Calculated properties

| Formula | Space group | Case | Theory | r2SCAN+U top-to-bottom frequency ratio of the first phonon gap (1 if gapless) | Zero-point energy (r2SCAN+U) [meV per atom] | S_vib (298 K, r2SCAN+U) [J/(mol K)] | C_V at 298 K (harmonic, r²SCAN+U) [J/(mol K)] | Cr-projected mean phonon frequency from r2SCAN+U [cm^-1] | Average force constant of chromium (r²SCAN+U) [N/m] |
|---|---|---|---|---|---|---|---|---|---|
| Cu₆CrO₈ | Fm-3m | element: Cr | harmonic phonons (r²SCAN+U, with PBEsol+U's Born charges) | 1.01 | 67.9 | 278 | 284 | 257 | 225 |